First-principles data

CoNi₁₂Li₃ (P4/mmm) by PET-OMat-S (machine-learned potential) → unit cell volume 171.9 Å³, number of atoms in the cell 16, volume per atom 10.75 Å³
defect chalcopyrite zinc indium selenide by DFT (PBEsol) → volume of the conventional unit cell (14 atoms) 371.0 Å³
BaSrSnS₄ (Ama2) by r2SCAN meta-GGA → volume of the unit cell (Z = 4) 813.1 Å³
silver bismuth tetraiodide (AgBiI₄) (Imma) by DFT (PBE) → cell volume V 1021 Å³, number of formula units Z 4, volume per atom 42.55 Å³